Within r²SCAN, magnesium platinum telluride (MgPtTe) (F-43m, #216) is found to have an elastic shear modulus of 29 GPa and an elastic modulus of 80 GPa.

Ti5Co8Rh2In5 (I4/m) was studied in r²SCAN, where its elastic shear modulus equals 84 GPa and its elastic modulus equals 214 GPa.

Within r²SCAN, CaHfIr2 intermetallic (P4/mmm, #123) is found to have an elastic shear modulus of 66.2 GPa, an elastic modulus of 171 GPa, a Poisson ratio of 0.29, a theoretical density of 13.5 g cm⁻³, a hydrostatic bulk modulus of 135 GPa and a universal elastic anisotropy index of 0.04.

Ti4CrMnInSb (Pmm2, #25) was studied in r²SCAN, where its elastic shear modulus equals 42 GPa and its elastic modulus equals 110 GPa.

C26H22N4O10Zn2 (P-1, #2) was studied in r2SCAN+rVV10, where its elastic shear modulus equals 8.9 GPa, its elastic modulus equals 23.6 GPa, its Poisson ratio equals 0.33, its theoretical density equals 1.83 g cm⁻³, its hydrostatic bulk modulus equals 19.3 GPa and its universal elastic anisotropy index equals 8.5.

Within r²SCAN, Pd3PtAu2 intermetallic (P4/mmm, #123) is found to have an elastic shear modulus of 49.7 GPa, an elastic modulus of 137 GPa, a Poisson ratio of 0.38, a theoretical density of 15.9 g cm⁻³, a hydrostatic bulk modulus of 186 GPa and a universal elastic anisotropy index of 0.84.

BaAg7Al5 (Imm2) was studied in r²SCAN, where its elastic shear modulus equals 28.7 GPa, its elastic modulus equals 77.0 GPa, its Poisson ratio equals 0.34, its theoretical density equals 7.02 g cm⁻³, its hydrostatic bulk modulus equals 80.6 GPa and its universal elastic anisotropy index equals 0.97.

strontium cobalt scandium oxide (Sr6Co3ScO12) (P1, #1) was studied in r2SCAN+U, where its elastic shear modulus equals 67.4 GPa, its elastic modulus equals 173 GPa, its Poisson ratio equals 0.28, its theoretical density equals 5.52 g cm⁻³, its hydrostatic bulk modulus equals 130 GPa and its universal elastic anisotropy index equals 0.51.

strontium manganese titanium oxide (Sr4MnTiO8) (Cmmm, #65) was studied in r2SCAN+U, where its elastic shear modulus equals 84.1 GPa, its elastic modulus equals 210 GPa, its Poisson ratio equals 0.25, its theoretical density equals 5.23 g cm⁻³, its hydrostatic bulk modulus equals 139 GPa and its universal elastic anisotropy index equals 0.08.

Within r²SCAN, HfCu4In intermetallic (F-43m, #216) is found to have an elastic shear modulus of 46.7 GPa, an elastic modulus of 126 GPa, a Poisson ratio of 0.36, a theoretical density of 10.5 g cm⁻³, a hydrostatic bulk modulus of 145 GPa and a universal elastic anisotropy index of 1.9.

Within r²SCAN, Sr2Si5N8 (Pmn2_1, #31) is found to have an elastic shear modulus of 97 GPa and an elastic modulus of 245 GPa.

Within r²SCAN, iron indium germanide (Fe3InGe2) (P6/mmm, #191) is found to have an elastic shear modulus of 68 GPa and an elastic modulus of 170 GPa.

strontium phosphide (SrP3) (C2/m, #12) was studied in r²SCAN, where its elastic shear modulus equals 30 GPa and its elastic modulus equals 74 GPa.

LiAl(CN2)2 (Pbcn, #60) was studied in r²SCAN, where its elastic shear modulus equals 48.0 GPa, its elastic modulus equals 125 GPa, its Poisson ratio equals 0.30, its theoretical density equals 2.39 g cm⁻³, its hydrostatic bulk modulus equals 89.3 GPa and its universal elastic anisotropy index equals 3.4.

Within r²SCAN, Pd8As2Te (C2/m, #12) is found to have an elastic shear modulus of 29.3 GPa, an elastic modulus of 82.0 GPa, a Poisson ratio of 0.40, a theoretical density of 10.6 g cm⁻³, a hydrostatic bulk modulus of 132 GPa and a universal elastic anisotropy index of 1.7.

Zr3Rh2In3 (P-62m) was studied in r²SCAN, where its elastic shear modulus equals 59.7 GPa, its elastic modulus equals 155 GPa, its Poisson ratio equals 0.30, its theoretical density equals 8.54 g cm⁻³, its hydrostatic bulk modulus equals 127 GPa and its universal elastic anisotropy index equals 0.09.

Within r²SCAN, BaPd2Al3 (Cmcm) is found to have an elastic shear modulus of 43.2 GPa, an elastic modulus of 111 GPa, a Poisson ratio of 0.29, a theoretical density of 5.90 g cm⁻³, a hydrostatic bulk modulus of 87.1 GPa and a universal elastic anisotropy index of 0.50.

Within r²SCAN, palladium cadmium hydride (Pd3CdH) (Pm-3m, #221) is found to have an elastic shear modulus of 38 GPa and an elastic modulus of 107 GPa.

PdGaSn intermetallic (F-43m, #216) was studied in GGA-PBEsol, where its elastic shear modulus equals 25 GPa and its elastic modulus equals 68 GPa.

Within r²SCAN, ilmenite-type ZnTiO3 (R-3, #148) is found to have an elastic shear modulus of 62.7 GPa, an elastic modulus of 170 GPa, a Poisson ratio of 0.35, a theoretical density of 5.20 g cm⁻³, a hydrostatic bulk modulus of 191 GPa and a universal elastic anisotropy index of 1.7. Experiment gives it a density of 5.12 g/cm³ (298 K).

Within r²SCAN, ScZrTc4 intermetallic (F-43m, #216) is found to have an elastic shear modulus of 22 GPa and an elastic modulus of 62 GPa.

Within r²SCAN, strontium manganese bismuth oxide (Sr2Mn3Bi2O2) (I4/mmm, #139) is found to have an elastic shear modulus of 36.4 GPa, an elastic modulus of 89.8 GPa, a Poisson ratio of 0.23, a theoretical density of 7.00 g cm⁻³, a hydrostatic bulk modulus of 54.2 GPa and a universal elastic anisotropy index of 0.27.

Within r2SCAN+U, ordered Ga0.5Al0.5CrO3 (R3, #146) is found to have an elastic shear modulus of 125 GPa, an elastic modulus of 319 GPa, a Poisson ratio of 0.28, a theoretical density of 5.22 g cm⁻³, a hydrostatic bulk modulus of 238 GPa and a universal elastic anisotropy index of 0.02.

barium indium germanide (Ba3In4Ge2) (C2/m, #12) was studied in r²SCAN, where its elastic shear modulus equals 25.2 GPa, its elastic modulus equals 61.2 GPa, its Poisson ratio equals 0.22, its theoretical density equals 5.69 g cm⁻³, its hydrostatic bulk modulus equals 33.9 GPa and its universal elastic anisotropy index equals 0.53.